Simulation summary

HfNb₂Si₆ (C222, no. 21)
functional: PBEsol
unit cell volume (Z = 2): 267.4 Å³

CaLaMgSn (F-43m)
functional: r2SCAN
unit cell volume (16 atoms): 472.6 Å³
volume per atom: 29.54 Å³

Li (Fm-3m)
functional: r2SCAN
unit cell volume: 83.96 Å³
number of atoms in the cell: 4

Zr3Mg2 (R-3m)
functional: EAM (force field)
unit cell volume (hexagonal axes): 329.5 Å³
number of atoms in the cell: 15

ScInN2 (R-3m)
functional: PET-MAD-S 1.6 (machine-learned potential)
unit cell volume (hexagonal axes): 142.9 Å³
number of formula units Z: 3

ZrAl (Pnma, no. 62)
functional: PBEsol
unit cell volume (8 atoms): 151.7 Å³
volume per atom: 18.97 Å³

VN (P63/mmc)
functional: r2SCAN
unit cell volume (Z = 2): 33.80 Å³

Hf₄AuC₂S (P6̄m2, no. 187)
functional: optB88-vdW
unit cell volume (8 atoms): 125.7 Å³

CaBe₂Cl₆ (C2/c, no. 15)
functional: r²SCAN+rVV10
unit cell volume (36 atoms): 816.1 Å³

Al₂SbAs (P4̄m2, no. 115)
functional: PBEsol
unit cell volume (4 atoms): 104.0 Å³

Ba₃₁CaTi₇SiN₃₂ (P1, no. 1)
functional: r²SCANh
unit cell volume (Z = 1): 1499 Å³
volume per atom: 20.82 Å³

ZnPo (zinc polonide) (F4̄3m, no. 216)
functional: HSE06+D3
unit cell volume (8 atoms): 243.0 Å³

Ag2SnS2Te (Cmc21)
functional: MACE-MPA-0 (machine-learned potential)
unit cell volume (Z = 4): 669.9 Å³

MgBe3Se4 (P63mc)
functional: PET-OMat-S+D3(BJ) (machine-learned potential)
unit cell volume (16 atoms): 301.3 Å³

Cs₃RbCa₄As₂Sb₂ (I4mm, no. 107)
functional: r²SCAN+SOC
unit cell volume (24 atoms): 955.6 Å³

MoZr₃Nb₂N₆ (P6̄m2, no. 187)
functional: SCAN+rVV10
unit cell volume: 133.2 Å³
number of formula units Z: 1

Zn₇Ta₈VO₂₈ (P1, no. 1)
functional: r2SCAN
unit cell volume (44 atoms): 548.7 Å³

LiHf₃N₄ (Pm3̄m, no. 221)
functional: r2SCAN
unit cell volume: 88.32 Å³
number of atoms in the cell: 8

WMoSSe₃ (P3m1, no. 156)
functional: PET-MAD-S 1.6+D3(BJ) (machine-learned potential)
unit cell volume: 119.5 Å³
number of atoms in the cell: 6

M-type lutetium tantalate (C2/c, no. 15)
functional: r²SCAN+rVV10
unit cell volume: 281.0 Å³
number of atoms in the cell: 24

Bi₂Cu₅B₄O₁₄ (P1̄, no. 2)
functional: r2SCAN
unit cell volume: 298.2 Å³
number of atoms in the cell: 25

SrLaFeTcO₆ (Pc, no. 7)
functional: r2SCAN
unit cell volume (Z = 2): 246.0 Å³
volume per atom: 12.30 Å³

Ba3AgTeO6F (P21/m)
functional: r2SCAN
unit cell volume (24 atoms): 399.4 Å³

LuCuPbSe₃ (Cmcm, no. 63)
functional: PET-OMat-S (machine-learned potential)
unit cell volume (24 atoms): 571.9 Å³